Simulation summary

compound & space group & functional & magnetic moment per atom [μB/atom] \\
\hline
hexagonal Y$_{2}$Mg$_{6}$Zr & P6/mmm, hexagonal & r2SCAN & 0.05 \\
hexagonal NbFe$_{6}$Ge$_{6}$ & P6/mmm, hexagonal & r2SCAN & 0.00 \\
orthorhombic CoOBr$_{2}$ & Immm, orthorhombic & r2SCAN+U+rVV10 & 0.00 \\
monoclinic Na$_{2}$FeSn(PO$_{4}$)$_{3}$ & C2, monoclinic & r2SCAN+U & 0.00 \\